Simulation summary

Q: What does AMSET without the carriers' screening of phonons (r2SCAN's bands fitted to HSE06's, with spin-orbit coupling) give for BiIrS (space group P213, cubic)?
A: The μh (AMSET, 600 K) is 86 cm2/V·s, the maximum p-type power factor at 600 K from AMSET is 53.6 μW/(cm K²), the thermoelectric power from AMSET for 10¹⁹ holes/cm³ at 600 K is 413 μV K⁻¹, the ZT_max (p-type, T = 600 K, κph assumed) is 1.62, the hole mobility μh at 600 K along the second-highest-mobility axis (AMSET) is 86 cm2/V·s and the inverse hole lifetime due to polar phonons in the impurity-free crystal at 600 K is 41.7 per ps.

Task: estimate the r²SCAN result for TmTaO4 (space group P2/c).
Answer: elastic stiffness C46 -3.1 GPa

Task: estimate the r²SCAN result for Mn6FePt (space group P4/mmm, tetragonal).
Answer: K0 110 GPa

Task: estimate the r²SCAN result for luzonite Cu3AsS4.
Answer: imaginary part of the interband dielectric function at 0.5 eV 5.1, imaginary part of the interband dielectric function at 0.75 eV 13, imaginary part of the interband dielectric function at 1 eV 14, imaginary part of the interband dielectric function at 1.25 eV 11, imaginary part of the interband dielectric function at 1.5 eV 6.3 and imaginary part of the interband dielectric function at 2 eV 5.5

Q: What does r2SCAN+rVV10 give for In4BiTe2 (space group C2/m, monoclinic)?
A: The bismuth electric field gradient (Vzz) is 7.42 ×10²¹ V/m², the asymmetry parameter of the electric field gradient at Bi is 0.24, the Bi NQCC (absolute value) is 75.7 MHz, the highest pure quadrupole resonance frequency of bismuth is 12.6 MHz, the tellurium electric field gradient (Vzz) is -19.2 ×10²¹ V/m² and the asymmetry parameter of the electric field gradient at Te is 0.28.

Q: What does r²SCAN give for BaSrZn2F8 (space group I-4)?
A: The longitudinal piezoelectric e constant maximised over direction is 0.25 C/m2, the hydrostatic charge coefficient dh (absolute value) is 0.0 pC/N, the maximum longitudinal g coefficient is 69.7 mV m/N, the maximum thickness-mode electromechanical coupling coefficient k_t² is 0.7 % and the largest thin-film piezoelectric coefficient e31,f is 0.40 C/m2.

Task: estimate the Boltzmann equation in the hybrid HSE06 result for ordered Mg0.125Zn0.875O (space group P3m1, trigonal).
Answer: max/min LTC anisotropy at 300 K (DFT-HSE06 + BTE) 1.12, HSE06 lattice thermal conductivity along the least conductive direction at 300 K 33.1 W/(m K), mean relative phonon linewidth at 300 K (BTE, HSE06) 0.90 % and average lattice thermal conductivity at 300 K from the Boltzmann transport equation (HSE06) 34.40 W/(m K)

Q: What does r²SCAN give for WRh7 (space group Fm-3m, cubic)?
A: The theoretical density is 13.50 g/cm^3, the mean distance to the closest neighbouring atom is 2.699 Å, the unit cell dimension a is 7.634 Å and the mean distance d_avg of the 12 nearest atoms from the W site is 2.699 Å.

Task: estimate the HSE result for Cu5InF8 (space group I-4, tetragonal).
Answer: cell volume per atom 13.3 Å^3/atom

Task: estimate the r²SCAN result for the (100) surface of ZrFe3Si2 (space group C2/m).
Answer: surface energy σ 2.04 J/m2

Task: estimate the r²SCAN result for LaYPtPd (space group Amm2).
Answer: formation energy -1.10 eV per atom

Q: What does r2SCAN with HSE06 band edges give for interstitial Al in α-Si3N4 (space group P31c)?
A: The (−2/−3) defect level above the top of the valence band is 5.39 eV and the (−2/−3) defect level below the bottom of the conduction band is 0.75 eV.

Task: estimate the r²SCAN result for La4Fe (space group Fdd2, orthorhombic).
Answer: cell volume per atom 34.5 Å^3/atom

Q: What does r²SCAN give for Th2N2Po (space group I4/mmm, tetragonal)?
A: The nearest-neighbour bond length d(Th–N) is 2.35 Å and the nearest-neighbour bond length d(Th–Po) is 3.67 Å.

Task: estimate the r²SCAN result for M'-LuTaO4 (space group P2/c) (at 300 K).
Answer: median phonon group velocity (heat-carrying modes, minimum-κ direction) 1.5 km s⁻¹ and median heat-carrier lifetime in the least thermally conductive direction 4.9 ps

Task: estimate the r2SCAN+rVV10 with HSE06 band edges result for interstitial Al in wurtzite AlSb (space group P63mc).
Answer: (+1/0) defect level above the top of the valence band 1.48 eV and (+1/0) defect level below the bottom of the conduction band 0.16 eV